Computed values

compound & symmetry & functional & result \\
\hline
GdTaO4 & P2/c & r2SCAN0 & cell volume V (Z = 2) 150.0 Å³ \\
HfBaP2 & R-3m & PET-OMat-S (machine-learned potential) & cell volume V (hexagonal axes) 296.8 Å³; number of atoms in the cell 12; volume per atom 24.73 Å³ \\
Ag2HfGeO5 & Pnma & r2SCAN+rVV10 & cell volume V 432.7 Å³; number of atoms in the cell 36 \\
GaTlSeTe & Cm & DFT-PBEsol & cell volume V (Z = 6) 688.2 Å³ \\
Sn2Si3Ge3 & Pm & vdW-DF3-opt2 & cell volume V 197.8 Å³; number of formula units Z 1 \\
CdScCeH7 & C2/m & r2SCAN+rVV10 & cell volume V (Z = 8) 784.0 Å³ \\
SiGe & Pmma & SCAN & cell volume V 85.26 Å³; number of formula units Z 2 \\
CuK2RbCs2Sb2 & R-3m & r2SCAN+rVV10 & cell volume V (hexagonal axes, 24 atoms) 917.0 Å³ \\
AgAlTi2O6 & C2/m & DFT-r2SCAN & cell volume V 437.6 Å³; number of formula units Z 4; volume per atom 10.94 Å³ \\
mohite (dicopper tin trisulfide) & - & HSEsol & cell volume V 469.9 Å³; number of formula units Z 4 \\
PdMoZr4 & P4/mmm & DFT-PBEsol & cell volume V 115.1 Å³; number of formula units Z 1; volume per atom 19.19 Å³ \\
ordered CdSe0.2Te0.8 & I-4 & DFT-r2SCAN & cell volume V (20 atoms) 677.7 Å³ \\
CuIr & Pm-3m & DFT-PBEsol & cell volume V 25.35 Å³; number of formula units Z 1 \\
ordered MgZn0.25Cd0.75Ga & P-43m & r2SCAN+SOC & cell volume V (12 atoms) 255.1 Å³; volume per atom 21.26 Å³ \\
ordered AgMg1.5Zn0.5 & P63/mmc & DFT-r2SCAN & cell volume V (12 atoms) 227.6 Å³ \\
VTa3O10 & Amm2 & DFT-PBEsol & cell volume V 457.9 Å³; number of formula units Z 2; volume per atom 16.35 Å³ \\
Ge7C & P3m1 & GFN1-xTB (tight binding) & cell volume V (8 atoms) 172.0 Å³ \\
ScKO2 & R-3m & RPBE & cell volume V (hexagonal axes, Z = 3) 174.5 Å³; volume per atom 14.54 Å³ \\
PbHg2Te3 & Cmc21 & DFT-r2SCAN & cell volume V 935.7 Å³; number of formula units Z 4; volume per atom 38.99 Å³ \\
HfNbN2 & P-3m1 & optB88-vdW & cell volume V 89.31 Å³; number of atoms in the cell 8 \\
ZnPtRhNb & I-4m2 & DFT-r2SCAN & cell volume V 119.2 Å³; number of formula units Z 2; volume per atom 14.89 Å³ \\
Ru2CaAs2 & I4/mmm & DFT-PBE & cell volume V (10 atoms) 184.5 Å³; volume per atom 18.45 Å³ \\
Zn3Ge3P4F4 & Imm2 & DFT-PBE & cell volume V (Z = 2) 538.4 Å³ \\
alpha-gallium mononitride & - & DFT-PBEsol & cell volume V 45.44 Å³; number of formula units Z 2; volume per atom 11.36 Å³ \\
PtTiSi & F-43m & MS1 & cell volume V 201.3 Å³; number of formula units Z 4 \\
Ga3Co5 & Cmmm & DFT-r2SCAN & cell volume V 185.2 Å³; number of formula units Z 2; volume per atom 11.58 Å³ \\
Fe18Cd5O32 & R3m & r2SCAN+U & cell volume V (hexagonal axes) 1922 Å³; number of atoms in the cell 165 \\
Sr2MnNbO6 & C2/m & r2SCAN+U & cell volume V (Z = 2) 251.0 Å³ \\
YbCaH4 & P21/m & DFT-r2SCAN & cell volume V 136.3 Å³; number of formula units Z 2 \\
SnGe2O5 & P-3 & r2SCAN+rVV10 & cell volume V (48 atoms) 605.8 Å³ \\
Sn3Hf5Ba & C2/m & DFT-r2SCAN & cell volume V 3758 Å³; number of atoms in the cell 144; volume per atom 26.10 Å³ \\
tin difluoride & Fm-3m & DFT-r2SCAN & cell volume V (12 atoms) 197.5 Å³ \\